| Crystal | Space group | Theory | Result |
|---|---|---|---|
| Sr3Mn2UO9 | P-3m1 | r2SCAN+U | spontaneous magnetization 0.47 T |
| Ag3SrF12 | #167 | r2SCAN meta-GGA | spontaneous magnetization 0.053 T; spin polarisation at the Fermi level -99 % |
| Y2Fe3Rh | P63/mmc | r2SCAN meta-GGA | spontaneous magnetization 0.77 T; spin polarisation at the Fermi level -34 % |
| K3Ce3HgSe8 | C2/m | r2SCAN+rVV10 | spontaneous magnetization 0.025 T; spin polarisation at the Fermi level 100 % |
| MoSr3LiO6 | #15 | r2SCAN+U | spontaneous magnetization 0.077 T |
| PdCo4Zr | #216 | r2SCAN meta-GGA | spontaneous magnetization 0.93 T; spin polarisation at the Fermi level -66 % |
| Au3PtPd8 | #2 | r2SCAN meta-GGA | spontaneous magnetization 0.14 T; spin polarisation at the Fermi level -41 % |
| TaNpCe2N6 | #14 | r2SCAN meta-GGA | spontaneous magnetization 0.17 T; spin polarisation at the Fermi level 100 % |
| Fe7Ca3Si6O24 | #1 | r2SCAN+U | spontaneous magnetization 0.14 T |
| Fe12Mn17 | #217 | r2SCAN meta-GGA | spontaneous magnetization 0.18 T; spin polarisation at the Fermi level -5 % |
| Ir4CoLa2P3 | #115 | r2SCAN meta-GGA | spontaneous magnetization 0.17 T; spin polarisation at the Fermi level -22 % |
| ZnVAs2O7 | P21/c | r2SCAN+U | spontaneous magnetization 0.082 T |